Simulation summary

## MgTi2O4 (space group I41/a)
r²SCAN+U results
Mg phonon band center: 334 cm^-1
Ti phonon band center: 287 cm^-1
O phonon band center: 443 cm^-1

## YMgZn (Zn content 26.7%) (space group Pm-3m), random alloy
r²SCAN results
mixing energy: 15.8 meV per atom
regular-solution coefficient of the mixing energy: 0.162 eV per shared site
crystal density: 3.92 g cm⁻³
excess volume relative to Vegard's law: -0.3 %

## InZnAg (space group P3m1)
r²SCAN results
N(EF): 0.33 per eV per atom

## LaH6P3O6 (space group P-1)
r²SCAN results
1D u_rms(La) at 0 K: 0.036 Å
1D u_rms(H) at 0 K: 0.143 Å
1D u_rms(P) at 0 K: 0.055 Å
1D u_rms(O) at 0 K: 0.069 Å

## TaV3C2 (space group Imma)
r²SCAN results
volume per atom: 11.8 A^3/atom

## CdY2La (space group P4/mmm)
r²SCAN results
DOS within ~0.2 eV of EF: 1.282 states/eV per atom
average band velocity magnitude at EF: 2.651 10⁵ m/s
orientationally averaged unscreened plasma frequency: 3.489 eV
Drude plasma frequency for light polarized in the basal plane: 3.766 eV
c-axis Drude plasma frequency: 2.856 eV
direction-averaged resistivity scaling figure of merit (ρ0λ): 14.81 10⁻¹⁶ Ω m²

## GeTaO4 (space group Pmmn)
r²SCAN results
volume per atom: 13.2 A^3/atom

## BaGaN (space group C2/m)
r²SCAN results
net magnetization: 0.00 μ_B/atom

## VFeSb (space group P63/mmc), -1.5% uniaxial strain along [1-100]
HISS results
remark: doubtful
spin polarization ratio near the Fermi energy: 14.18 %
largest on-site spin moment: 2.496 Bohr magnetons

## CrTaGe (space group P-62m)
HSE results
DOS within ~0.2 eV of EF: 0.421 states/eV per atom

## C8H3Cl2FN2 (space group P21/c)
r²SCAN+rVV10 results
effective mass of electrons: 11.00 m₀

## CdAg2SiS2Se2 (space group C2)
GGA-PBEsol results
effective mass of electrons: 0.12 m₀

## Pd3AuAl4 (space group R3)
r²SCAN results
real relative permittivity (n² − k²) at 633 nm: 1.9
imaginary part of the dielectric constant at a wavelength of 633 nm: 17

## Ag3Cs3P2 (space group R-3m)
r²SCAN results
remark: without LO-TO splitting
highest Γ-point phonon frequency: 299 cm^-1

## IrAcRa2O6 (space group R-3)
r²SCAN results
m(Ir): 0.88 Bohr magnetons
m(O): 0.11 Bohr magnetons

## Ga2InSr2 (space group P4/mbm)
r²SCAN results
number of 4p electrons per gallium atom in filled states: 2.5
occupied Ga 4p band center relative to the Fermi level: -1.78 eV